Computed values

compound	space group	functional	result
IrNiSn4	R-3m	r2SCAN+rVV10	conventional cell volume (hexagonal axes) 369.9 Å³; number of formula units Z 3
ZnCo7O8	P3m1	r2SCAN+U	volume of the unit cell 191.2 Å³; number of formula units Z 1
YAlN<sub>2</sub>	No. 156	PET-OMat-S (machine-learned potential)	cell volume (4 atoms) 57.97 Å³
NaLi<sub>3</sub>(NH<sub>2</sub>)<sub>4</sub>	No. 82	DFT-r2SCAN	cell volume 286.1 Å³; number of formula units Z 2
γ-GeTe	-	rev-vdW-DF2	volume of the conventional unit cell 216.2 Å³; number of atoms in the cell 8
h-BN-type MgO	-	DFT-PBEsol	cell volume 44.40 Å³; number of formula units Z 2
RbNaLi<sub>2</sub>Se<sub>2</sub>	No. 99	DFT-r2SCAN	unit-cell volume 148.4 Å³; number of formula units Z 1
ScTaB<sub>2</sub>	No. 38	DFT-r2SCAN	volume of the unit cell (8 atoms) 96.74 Å³; volume per atom 12.09 Å³
CsNa<sub>2</sub>BSeS<sub>2</sub>	No. 59	r2SCAN+rVV10	volume of the conventional unit cell (Z = 2) 359.5 Å³
Ba1 Hf2 O6 Sr1	P4/mmm, no. 123	DFT-PBEsol	unit cell volume 141.2 Å³; number of atoms in the cell 10
Mg6SnO8	Fm-3m	DFT (LDA)	unit cell volume 602.6 Å³; number of atoms in the cell 60
Cs<sub>2</sub>FeCdSi<sub>6</sub>N<sub>6</sub>	No. 225	MACE-MPA-0 (machine-learned potential)	unit cell volume (64 atoms) 1885 Å³